DFT results

When Eu1 O6 Ta2 (space group Pnma) is calculated with DFT (r2SCAN), the mass per unit volume is 8.67 g cm⁻³, the energy above the convex hull of competing phases is -34 meV atom⁻¹ and the atomization energy per atom is 7.19 eV/atom.
We ran DFT (r2SCAN) on Hf2 Mg1 O5 (space group Cmcm) (at 300 kelvin) and found that its ω at 50% κph accumulation is 49 cm^-1 and its ω at 90% κph accumulation is 141 cm^-1.
When Ga5 Hf1 Mn2 (space group I4/mmm) (spin-restricted) is calculated with DFT (r2SCAN), the volume is 14 Å3/atom.
When Sr_Hf–Sc_Hf in monoclinic hafnium oxide (space group P2_1/c) is calculated with hybrid DFT (HSE06) (remark: the host may rearrange around Sc_Hf–Sr_Hf(0); shallow levels aren't counted), the highest charge state in which the defect is stable is 0 e.
When the neutral point defect Zr_Mn in Mn1 O3 Zr1 (space group R3c) (calculated in a cell of 40 atoms) is calculated with DFT (r2SCAN), the average nearest-neighbor outward relaxation at the defect site is -0.016 angstrom and the maximum host-atom displacement Δr_max is 0.057 angstrom.
When p-type carriers in As2 Ca1 Sr1 Zn1 (space group Cmc2_1) is calculated with r²SCAN + SOC (remark: The undoped crystal's own electrons and holes change the coefficient by 10 μV/K or more up to 10¹⁸ per cm³ at 900 K, and the second set's often at heavier doping and lower temperature too. Those values hang on the gap, and on giving electrons and holes the same relaxation time. r2SCAN usually makes a gap too narrow. HSE06 gives these bands a gap of 1.24 eV), the thermoelectric power (TEP) at 900 K with doping of 1e+18 per cubic centimetre is 577 uV/K, the thermoelectric power (TEP) at 900 K with doping of 1e+19 per cubic centimetre is 412 uV/K, the thermoelectric power (TEP) at 900 K with doping of 1e+20 per cubic centimetre is 229 uV/K and the thermoelectric power (TEP) at 900 K with doping of 1e+21 per cubic centimetre is 96 uV/K.
When Co1 Mg1 Ni3 O8 (space group R-3m) ((11-20)-plane biaxial strain: +3%) is calculated with DFT (r2SCAN), the average DOS within approximately ±0.4 eV of the Fermi level is 0.643 states/eV per atom, the E(ε) − E(0) is 12.77 meV atom⁻¹ and the avg. in-plane stress (+ = tension) is 6.522 GPa.
We ran DFT (r2SCAN) on Co3 La4 Ni1 (space group Pmm2) and found that its ħω_p is 1.79 eV, its r.m.s. Fermi speed is 2.10 ×10⁵ m/s, its bulk resistivity × electron mean free path is 35.0 ×10⁻¹⁶ Ω m², its lowest Drude plasma frequency is 1.12 eV, its maximum plasma frequency is 2.42 eV and its ρ × λ (best axis) is 20.6 ×10⁻¹⁶ Ω m².
When a GaSe/PtO2 van der Waals heterostructure is calculated with r²SCAN+rVV10, the interlayer binding energy per unit area is 14.97 meV/Å², the interfacial distance is 3.056 angstrom and the interface dipole energy is -0.158 eV.
We ran DFT (r2SCAN) on YSc (space group Cm) and found that its distance between the nearest yttrium and scandium atoms is 3.28 angstrom and its minimum Sc–Sc interatomic distance is 3.29 angstrom.
We ran RPA+ on r²SCAN's orbitals on Cl vacancy diffusion in rock-salt lithium chloride (q = +1) and found that its hopping barrier ΔEm for the shortest site-to-site jump (3.61 Å) is 0.76 eV.
We ran DFT (r2SCAN) on Ag2Sb (space group Fm-3m) and found that its average DOS within approximately ±0.2 eV of the Fermi level is 0.386 states/eV per atom and its mean Fermi velocity ⟨vF⟩ is 9.086 10⁵ m/s.
We ran DFT (PBEsol) on InAl4N2As3 (space group I-4m2) and found that its C33 is 101.4 GPa, its C44 is 44.90 GPa, its Poisson's ratio (Voigt–Reuss–Hill average) is 0.341, its Vickers hardness HV from an empirical formula is 5.128 GPa, its longitudinal wave velocity of the polycrystalline aggregate is 5.594 km s⁻¹ and its S-wave velocity of the polycrystalline material is 2.749 km s⁻¹.
We ran DFT (r2SCAN) on Ag3 Ge3 P6 Sn2 (space group I-43m) and found that its mean linear expansion coefficient α at 100 K is 7.6 ppm/K, its mean linear expansion coefficient α at 200 K is 10.3 ppm/K, its mean linear expansion coefficient α at room temperature is 11.2 ppm/K, its mean linear expansion coefficient α at 400 K is 11.6 ppm/K, its mean linear expansion coefficient α at 500 K is 11.8 ppm/K and its mean linear expansion coefficient α at 700 K is 11.9 ppm/K.
When C10H10FNO3S (space group P-1) is calculated with r²SCAN+rVV10 shifted to the HSE06 gap, the static refractive index n(0) is 1.77, the high-frequency dielectric constant ε∞ is 3.14, the n(589 nm) is 1.85, the Δn (long-wavelength limit) is 0.370, the birefringence at a wavelength of 589 nm is 0.434 and the energy at which direct absorption first reaches 1 per micrometre is 2.50 eV.
When NaSiO(OH)3 (space group R-3) is calculated with r²SCAN+rVV10, the shear modulus is 22 GPa and the elastic modulus is 58 GPa.
We ran HSE12s on Er1 Ir1 Si3 (space group I4mm) and found that its volume is 17 Å3/atom.
We ran r²SCAN+rVV10 on Pnma ZrPtGe(100) on P4mm BaTiO3(100) (remark: this method failed a lab check: work of separation) and found that its work of separation (WoS) is 3.43 J/m2.
We ran r²SCAN+rVV10 on Sn2(BF4)F3 (space group Pnma) and found that its 5s-projected electron count per Sn site in the occupied bands is 1.7, its barycentre of the filled part of the Sn 5s band referenced to the valence band edge Ev is -2.64 eV, its 5p-projected electron count per Sn site in the occupied bands is 0.8, its barycentre of the filled part of the Sn 5p band referenced to the valence band edge Ev is -3.08 eV, its 2p-projected electron count per B site in the occupied bands is 0.8 and its barycentre of the filled part of the B 2p band referenced to the valence band edge Ev is -6.54 eV.
When Hf2 S6 Ti1 (space group C2/m) (at 300 kelvin) is calculated with r²SCAN+rVV10, the lattice heat conductivity is 4.3 W/(m·K), the isotopically pure lattice thermal conductivity is 4.3 W/(m·K), the κL at 100 nm grain size is 2.6 W/(m·K), the lattice component of thermal diffusivity is 2.4 mm²/s, the isochoric volumetric heat capacity is 1.74 MJ/(m³ K) and the specific-heat-weighted anharmonic phonon linewidth in percent of frequency is 6.0.
When BaCu8As4 (space group I4/m) is calculated with DFT (r2SCAN), the absorptive part of the interband relative permittivity at 0.5 eV is 32, the absorptive part of the interband relative permittivity at 0.75 eV is 11, the absorptive part of the interband relative permittivity at 1 eV is 10, the absorptive part of the interband relative permittivity at 1.25 eV is 12, the absorptive part of the interband relative permittivity at 1.5 eV is 17 and the absorptive part of the interband relative permittivity at 2 eV is 13.
We ran DFT (r2SCAN) on Sc2Pt2InGa3 (space group Cm) and found that its real part of the relative permittivity at 633 nm is 0.62 and its imaginary part of the dielectric constant at a wavelength of 633 nm is 21.
We ran sX-LDA on Au1 Co1 S2 (space group R-3m) and found that its computed energy band gap is 1.4 eV.
We ran DFT (r2SCAN) on Al1 Fe1 H6 Li1 (space group P6_3) and found that its distance between the nearest iron and hydrogen atoms is 1.57 angstrom, its distance between the nearest aluminum and hydrogen atoms is 1.80 angstrom and its distance between the nearest lithium and hydrogen atoms is 1.85 angstrom.